DFT results

TiRu2IrAl2 (Cmmm) by PET-OMAD-S (machine-learned potential) -> formation energy per atom -0.84 eV/atom
Nb4CaO8 (No. 8) by r2SCAN -> V/N 12.3 Å3/atom